| crystal | symmetry | theory | cohesion energy [eV atom⁻¹] | calculated density [g/cm3] |
|---|---|---|---|---|
| Ca8MgAg2 | Immm | DFT (r2SCAN) | 2.28 | 2.37 |
| orthorhombic BaCa3 | Pmmm | DFT (r2SCAN) | 2.04 | 2.21 |